Simulation summary

| Formula | Space group | Functional | Result |
|---|---|---|---|
| orthorhombic magnesium orthogermanate (Mg₂GeO₄) | #55 | DFT-r2SCAN | unit-cell volume (Z = 2) 132.7 Å³ |
| trigonal As2 Be2 Mg1 | #164 | DFT-PBEsol | unit-cell volume 78.66 Å³; number of formula units Z 1 |
| triclinic Pt2 Rh5 Ru2 | #2 | DFT-r2SCAN | unit-cell volume 126.0 Å³; number of formula units Z 1; volume per atom 14.00 Å³ |
| monoclinic B2 Ir2 V1 | #9 | DFT-r2SCAN | unit-cell volume 215.6 Å³; number of formula units Z 4 |
| La2YF3At6 | Cm | rVV10 | unit-cell volume (24 atoms) 772.3 Å³ |
| monoclinic Cd2 Hg3 S2 Te3 | #8 | SG4 | unit-cell volume 609.8 Å³; number of atoms in the cell 20 |
| YGa | Cmcm | optB88-vdW | unit-cell volume (8 atoms) 191.2 Å³; volume per atom 23.90 Å³ |
| NbZrGeO6 | P3m1 | MACE-MPA-0 (machine-learned potential) | unit-cell volume (Z = 1) 105.4 Å³ |
| Cd3Zn2SSe4 | R3m | LDA+U | unit-cell volume (hexagonal axes) 720.1 Å³; number of atoms in the cell 30 |
| Li4AgAlSn2 | C2/m | PET-OMAD-S (machine-learned potential) | unit-cell volume 303.8 Å³; number of formula units Z 2 |
| orthorhombic germanium(IV) selenide (GeSe₂) | #43 | r2SCAN+rVV10 | unit-cell volume (72 atoms) 2100 Å³; volume per atom 29.16 Å³ |
| tetragonal Au4 Pt4 Y1 | #139 | DFT-r2SCAN | unit-cell volume 309.6 Å³; number of atoms in the cell 18 |
| hexagonal Ge2 Ru1 Sn3 Y3 | #189 | optB88-vdW | unit-cell volume (Z = 1) 210.8 Å³ |
| trigonal Ca3 Nb6 O11 | #164 | r2SCAN+rVV10 | unit-cell volume (Z = 1) 262.0 Å³ |
| orthorhombic Cr1 N5 Zr4 | #71 | DFT-PBEsol | unit-cell volume (20 atoms) 224.9 Å³; volume per atom 11.24 Å³ |
| tetragonal Al1 Co1 Nb1 Ru1 | #99 | DFT-PBE | unit-cell volume (4 atoms) 56.47 Å³ |
| hexagonal Ba1 F6 Lu1 Rb1 | #174 | DFT-HSE06 | unit-cell volume 139.5 Å³; number of atoms in the cell 9 |
| monoclinic In1 N5 Sc3 Y1 | #8 | SevenNet-0 (machine-learned potential) | unit-cell volume (Z = 2) 248.0 Å³ |
| orthorhombic Li3 Sb1 Te4 | #38 | PET-OMat-S (machine-learned potential) | unit-cell volume 415.5 Å³; number of formula units Z 2; volume per atom 25.97 Å³ |
| Rb6PbO5 | I4mm | DFT-PBE | unit-cell volume (Z = 2) 538.6 Å³ |
| tetragonal O9 Sn1 Sr3 Ti2 | #123 | rigid-ion Morse (force field) | unit-cell volume 188.2 Å³; number of atoms in the cell 15 |
| monoclinic gallium sesquioxide | - | DFT-r2SCAN | unit-cell volume 211.9 Å³; number of atoms in the cell 20; volume per atom 10.59 Å³ |
| tetragonal Cd1 Hg1 Mg2 Te4 | #82 | WC | unit-cell volume (16 atoms) 547.1 Å³ |
| Sc3AgGa2 | P4/mmm | DFT-HSE06 | unit-cell volume (Z = 1) 115.6 Å³ |